First-principles data

MACE-MPA-0 (machine-learned potential) run on MgPb₄Se₅ (C2/m) finished: cell volume V (20 atoms) = 567.2 Å³
DFT-r2SCAN run on Rb₂CoH₅ (Cmcm) finished: cell volume V = 515.2 Å³, number of atoms in the cell = 32, volume per atom = 16.10 Å³
DFT-r2SCAN run on CsTl₂NbTe₄ (I4̄2m) finished: unit cell volume (16 atoms) = 651.9 Å³
DFT-r2SCAN run on ZrVO₃(PO₄) (P3̄) finished: unit cell volume = 347.4 Å³, number of formula units Z = 2